Calculated properties

Calculations on Ac2MgIrO6 (space group P21/c, No. 14) with DFT-r2SCAN yield a states at the Fermi level of 0.12 per eV per atom.
With DFT-r2SCAN, we obtain for CuAu6Zn (space group P4/mmm, No. 123) a states at the Fermi level of 0.29 per eV per atom.
Calculations on Ag2BiAsTe4 (space group P2/m, No. 10) with r2SCAN+rVV10 yield a states at the Fermi level of 0.18 per eV per atom.
With DFT-r2SCAN, we obtain for Ca5MgAu6 (space group Immm) a states at the Fermi level of 0.60 per eV per atom.
Calculations on LaAu11Sn (space group C2/m, No. 12) with DFT-r2SCAN yield a states at the Fermi level of 0.29 per eV per atom.
With r2SCAN+rVV10, we obtain for SrAuBi (space group P63/mmc, No. 194) a states at the Fermi level of 0.036 per eV per atom.
Calculations on Ba3Zn3Ge2 (space group Cmcm) with DFT-r2SCAN yield a states at the Fermi level of 0.48 per eV per atom.
Calculations on Sr5Ga2Sn5 (space group C2/m) with DFT-r2SCAN yield a states at the Fermi level of 0.42 per eV per atom.
With DFT-r2SCAN, we obtain for Y4Ni3Al16 (space group P4/mmm, No. 123) a states at the Fermi level of 0.23 per eV per atom.
Calculations on YTi2Pd8 (space group C2/m, No. 12) with DFT-r2SCAN yield a states at the Fermi level of 0.56 per eV per atom.
With DFT-r2SCAN, we obtain for ZrNi4Ge2 (space group P42/mnm, No. 136) a states at the Fermi level of 0.74 per eV per atom.
With DFT-r2SCAN, we obtain for Sc2B3C2 (space group Cmmm, No. 65) a states at the Fermi level of 0.28 per eV per atom.
Calculations on Y3AsTe2 (space group Immm, No. 71) with r2SCAN+rVV10 yield a states at the Fermi level of 0.41 per eV per atom.
Calculations on PtCu4Zn3 (space group Pmma, No. 51) with DFT-r2SCAN yield a states at the Fermi level of 0.28 per eV per atom.
With DFT-r2SCAN, we obtain for Fe3Ni2Pd (space group Cmmm, No. 65) a states at the Fermi level of 0.55 per eV per atom.
Calculations on ErMoB3 (space group P21/m, No. 11) with DFT-r2SCAN yield a states at the Fermi level of 0.20 per eV per atom.
With DFT-r2SCAN, we obtain for Mn3Pd2Au (space group P4/mmm, No. 123) a states at the Fermi level of 0.24 per eV per atom.
With DFT-r2SCAN, we obtain for Ca6AuN3 (space group P21/m, No. 11) a states at the Fermi level of 0.32 per eV per atom.
With DFT-r2SCAN, we obtain for ThMgPd2Ge2 (space group P-3m1, No. 164) a states at the Fermi level of 0.50 per eV per atom.
Calculations on BaCuAsF (space group P4/nmm, No. 129) with DFT-r2SCAN yield a states at the Fermi level of 0.34 per eV per atom.
With DFT-r2SCAN, we obtain for Ti2NiP2 (space group P63/mmc) a states at the Fermi level of 0.31 per eV per atom.
With DFT-r2SCAN, we obtain for LaNi9Ge4 (space group I4/mcm) a states at the Fermi level of 0.83 per eV per atom.
Calculations on Cu4Zn5Ga (space group C2/m, No. 12) with DFT-r2SCAN yield a states at the Fermi level of 0.27 per eV per atom.
Calculations on Mg14CuBi (space group P-6m2, No. 187) with DFT-r2SCAN yield a states at the Fermi level of 0.39 per eV per atom.